| formula | space group | functional | result |
|---|---|---|---|
| CuHgMn2O6 | P-1, no. 2 | HSEsol | unit cell volume (Z = 2) 207.4 Å³ |
| BiNb2O7 | Pc, no. 7 | r²SCAN+rVV10 | unit-cell volume (80 atoms) 1001 Å³ |
| rhombohedral potassium metaniobate | - | DFT-PBEsol | cell volume V (hexagonal axes) 192.5 Å³; number of atoms in the cell 15; volume per atom 12.83 Å³ |
| CaP2Rh3 | C2/m, no. 12 | DFT-r2SCAN | unit-cell volume 555.1 Å³; number of formula units Z 6 |
| In5N2P3 | R3m, no. 160 | DFT-PBEsol | conventional cell volume (hexagonal axes) 635.5 Å³; number of formula units Z 3; volume per atom 21.18 Å³ |
| L12 ScAl3 | Pm-3m | DFT-PBEsol | unit cell volume 67.60 Å³; number of atoms in the cell 4 |
| F6GaY | P-31c, no. 163 | DFT-PBE | conventional cell volume 243.2 Å³; number of formula units Z 2 |
| L12 FeNi3 | Pm-3m | optB88-vdW | cell volume V (4 atoms) 43.96 Å³ |
| CuNa4O3 | Cm, no. 8 | r²SCAN+U | cell volume V (16 atoms) 211.0 Å³ |
| Cu2MgO4 | I4_1/a, no. 88 | r²SCAN+rVV10 | conventional cell volume 265.4 Å³; number of formula units Z 4 |
| Hg3AsS4Cl | P63mc | SCAN | unit-cell volume 446.6 Å³; number of atoms in the cell 18 |
| HgI4Zn | P-4m2, no. 115 | PET-OMat-S+D3(BJ) (machine-learned potential) | unit cell volume 226.8 Å³; number of formula units Z 1 |
| Li2Mn3O4 | P-4, no. 81 | DFT-r2SCAN | unit cell volume 101.9 Å³; number of formula units Z 1 |
| Ac3GeS2 | I4/mmm | DFT-r2SCAN | cell volume (Z = 2) 370.0 Å³ |
| NbAl5 | P6322 | DFT-r2SCAN | unit-cell volume (Z = 2) 192.2 Å³ |
| AsBeLi | P4/nmm, no. 129 | PET-OMat-S (machine-learned potential) | unit-cell volume 86.82 Å³; number of atoms in the cell 6; volume per atom 14.47 Å³ |